PBEsol run on orthorhombic ordered SnS0.5Se1.5 [Pmn21, No. 31] (remark: doubtful: it includes the strain energy of another functional's geometry) finished: E_form = -0.36 eV per atom
r2SCAN run on Cs2Rb2IrO4 [C2/m] finished: E_form = -1.34 eV per atom
r2SCAN+rVV10 run on orthorhombic BeCdSe2 [Pna21, No. 33] finished: E_form = -0.81 eV per atom
r2SCAN run on rhombohedral Au2In3Sn [R3m, No. 160] finished: E_form = -0.25 eV per atom
HSE06 run on trigonal O6SrTeTi [P312, No. 149] finished: E_form = -2.32 eV per atom
r2SCAN+rVV10 run on trigonal H3I5Rb6Si [P3m1, No. 156] finished: E_form = -1.20 eV per atom
r2SCAN run on CeCu2Al3 [P6/mmm] finished: E_form = -0.47 eV per atom
LDA run on hexagonal CrGe [P6/mmm, No. 191] (remark: doubtful: it includes the strain energy of another functional's geometry) finished: E_form = -0.04 eV per atom